* orthorhombic Ba4 In1 O8 Re1 (No. 65): DFT (r2SCAN) electron mass (along b) 5.3 m_e, electron mass (along c) 8.2 m_e, electron mass (along a) 8.8 m_e
* trigonal Cl6 Cs3 Cu2 K1 (No. 164): r²SCAN+rVV10 electron mass (in the ab plane) 0.56 m_e, electron mass (along c) 0.61 m_e
* monoclinic Al5 Cu1 Te8 (No. 5): r²SCAN+rVV10 electron mass (at 6° from the normal to the ab plane) 0.26 m_e, electron mass (across that direction) 0.31 m_e
* monoclinic Br8 K1 Pb2 Y1 (No. 10): r²SCAN+rVV10 electron mass (along b) 0.37 m_e, electron mass (along c) 0.96 m_e, electron mass (along a) 2.5 m_e